First-principles data

Formula	Space group	Method	Remark	Result
VCrPd6	P4/mmm, #123	DFT (r2SCAN)	-	magnetic moment 0.00 μB per formula unit
PtGaAl	Cmm2, #35	DFT (r2SCAN)	-	magnetic moment per formula unit 0.00 μB
SrGa2Te2Se2	Cccm, #66	HSEsol	-	M_tot per f.u. 0.00 Bohr magnetons
LiUFe4As4	Cmmm, #65	optB88-vdW	-	magnetic moment 0.02 μB/formula unit
FeSb2O6	P-31c, #163	rMGGAC	another spin order may be lower	net moment per formula unit 4.23 μB
MgCoAl4O8	F-43m, #216	HLE17	another spin order may be lower	total spin moment per formula unit 3.00 μB
Li2Co3F8	R-3m, #166	DFT (LDA)	another spin order may be lower	magnetic moment 9.00 μB per formula unit
In4GeTe4	I-43m, #217	r2SCAN+rVV10	-	magnetic moment per formula unit 0.00 μB